Computed values

| Compound | Space group | Method | Total magnetic moment [μB/formula unit] |
|---|---|---|---|
| Ca2OSe | Pmmm, No. 47 | r²SCAN | 0.00 |